Simulation summary

bct indium metal, (110)-plane biaxial strain: +1.5% by DFT (PBEsol) -> strain component in the direction normal to (110) -3.407 %
ditantalum silicide (I4/mcm, tetragonal), (110)-plane biaxial strain: +2% by DFT (PBEsol) -> strain component in the direction normal to (110) -1.392 %